Computed values

barium cadmium hafnium telluride BaCdHfTe4 (space group Ama2)
functional: r²SCAN+rVV10
total magnetic moment per formula unit: 0.00 μB

nickel tin oxide Ni2SnO5 (space group P2/m)
functional: r²SCAN+U+rVV10
remark: the magnetic order is undecided
magnetic moment: 0.20 μB/formula unit